First-principles data

CoNi2P (I-4)
functional: r2SCAN+rVV10
unit cell volume (32 atoms): 340.8 Å³
volume per atom: 10.65 Å³

Cs₂InScS₄ (P3̄m1, No. 164)
functional: vdW-DF-cx
unit cell volume (8 atoms): 205.8 Å³

Sr₃AgPd₂Zn₃Ga₃ (Cm, No. 8)
functional: vdW-DF2
unit cell volume (Z = 2): 614.9 Å³

half-Heusler TiPtSn (F-43m)
functional: DFT-PBEsol
unit cell volume: 233.2 Å³
number of formula units Z: 4

MgZnS2 (I-42d)
functional: DFT-r2SCAN
unit cell volume (16 atoms): 337.6 Å³

MgCuGaSn3As6 (P21)
functional: DFT-r2SCAN
unit cell volume (Z = 2): 622.1 Å³
volume per atom: 25.92 Å³

Sb (Fm3̄m, No. 225)
functional: DFT-r2SCAN
unit cell volume (4 atoms): 108.6 Å³

Sc₄YN₅ (C2/m, No. 12)
functional: DFT-r2SCAN
unit cell volume: 241.1 Å³
number of atoms in the cell: 20

CoTi₂ (Fm3̄m, No. 225)
functional: PET-OMat-S (machine-learned potential)
unit cell volume (12 atoms): 194.0 Å³

GaSb₄P₂As₃ (R3m, No. 160)
functional: DFT-PBEsol
unit cell volume (hexagonal axes): 917.6 Å³
number of formula units Z: 3

r-BN
functional: DFT (LDA)
unit cell volume (hexagonal axes): 51.08 Å³
number of formula units Z: 3

PbCl₄ (P4₁2₁2, No. 92)
functional: DFT-PBE
unit cell volume (20 atoms): 805.2 Å³

A15 Ta₃Sb
functional: DFT-r2SCAN
unit cell volume (Z = 2): 146.3 Å³
volume per atom: 18.29 Å³

Mn₂CoGaN (P4/mmm, No. 123)
functional: PET-OMat-S (machine-learned potential)
unit cell volume: 53.76 Å³
number of atoms in the cell: 5

VSnH (P-6m2)
functional: DFT-PBE
unit cell volume (3 atoms): 38.61 Å³

Pd₂Zn₃ (R3̄m, No. 166)
functional: DFT-PBEsol
unit cell volume (hexagonal axes): 207.3 Å³
number of atoms in the cell: 15